First-principles data

Na₂AcAlH₈ (P2/m) by r2SCAN shifted to the HSE06 gap → refractive index for 589 nm light polarised at an angle of 11° to the a-axis 2.01, principal refractive index at 589 nm (axis inclined 33° to c) 2.06, n (E ∥ b, λ = 589 nm) 2.12
CeCoH₆ (R3̄m) by r2SCAN shifted to the HSE06 gap → refractive index for 589 nm light polarised normal to the c axis 2.43, refractive index for 589 nm light polarised parallel to the c-axis 2.51
C₁₀H₂₄CuN₄O₁₄ (P1̄) by r2SCAN+rVV10 shifted to the HSE06 gap → refractive index for 589 nm light polarised at an angle of 15° to the a-axis 1.48, RI at 589 nm (vibration direction 23° from b) 1.58, principal refractive index at 589 nm (axis inclined 15° to c) 1.63
BaNdAuSe2S (Cmcm) by r2SCAN+rVV10 shifted to the HSE06 gap → refractive index for 589 nm light polarised parallel to the a-axis 3.01, n (E ∥ b, λ = 589 nm) 2.92, refractive index for 589 nm light polarised parallel to the c-axis 2.94
barium manganese trioxide (P6̄m2) by r2SCAN+U shifted to the HSE06 gap → refractive index for 589 nm light polarised normal to the c axis 2.32, refractive index for 589 nm light polarised parallel to the c-axis 2.51
Na₃HoSc₂Se₆ (C2/m) by r2SCAN shifted to the HSE06 gap → RI (λ = 589 nm, ⊥ ab plane) 2.46, n (E ∥ b, λ = 589 nm) 2.71, refractive index for 589 nm light polarised parallel to the a-axis 2.71
Rb₂Sc₂NpTe₆ (C2/m) by r2SCAN+rVV10 shifted to the HSE06 gap → n (λ = 589 nm, E nearly ⊥ ab) 2.68, RI at 589 nm (vibration direction 29° from b) 3.05, refractive index for 589 nm light polarised at an angle of 29° to the a-axis 3.33
MgPuBr₄ (P2/m) by r2SCAN+rVV10 shifted to the HSE06 gap → n (E ∥ b, λ = 589 nm) 1.00, refractive index (589 nm, nearly ⊥ bc plane) 1.97, principal refractive index at 589 nm (axis inclined 9° to c) 2.07